Calculated properties

With r2SCAN+rVV10, we obtain for Np(HPO3)2 in C2/m a net moment of 0.00 μB per atom.

Calculations on trigonal BaOsTeO₆ in P312, No. 149 with r2SCAN yield a net moment of 0.00 μB per atom.

Calculations on cubic Sc₃Zn in Pm3̄m, No. 221 with r2SCAN (remark: the magnetic order is undecided) yield a net moment of 0.25 μB per atom.

Calculations on MnPdPtO6 in P-31c (spins alternating (0001) planes) with rev-vdW-DF2 yield a net moment of 0.00 μB per atom.

With r2SCAN+U, we obtain for triclinic GeV₃O₉ in P1̄, No. 2 a net moment of 0.00 μB per atom.

Calculations on rhombohedral Cu₈GaAl₇O₁₆ in R3̄m, No. 166 with B3LYP yield a net moment of 0.00 μB per atom.

With r2SCANh, we obtain for triclinic Cd₇AlP₁₆ in P1, No. 1 a net moment of 0.00 μB per atom.

Calculations on α-YSF in P4/nmm with r2SCAN+rVV10 yield a net moment of 0.00 μB per atom.

Calculations on tetragonal Li₂Zr₃Pt₂AuIn₃ in I4̄m2, No. 119 with HSEsol yield a net moment of 0.00 μB per atom.

Calculations on Na5YO4 in Pbca with r2SCAN yield a net moment of 0.00 μB per atom.

Calculations on rhombohedral Na₃LiU₃Se₈ in R3̄m, No. 166 with r2SCAN+rVV10 yield a net moment of 0.00 μB per atom.

Calculations on C3H15Cl3MnNO3P in P21 with r2SCAN+rVV10 yield a net moment of 0.19 μB per atom.

Calculations on Ti4CSb2 in I4/mmm with r2SCAN yield a net moment of 0.00 μB per atom.

With r2SCAN+U, we obtain for monoclinic LaMgCrSnO₆ in Pc, No. 7 a net moment of 0.30 μB per atom.

Calculations on trigonal BaIrSiO₆ in P312, No. 149 with PBEsol+SOC yield a net moment of 0.12 μB per atom.

Calculations on orthorhombic LuMgGaS₄ in Imma, No. 74 with r2SCAN yield a net moment of 0.00 μB per atom.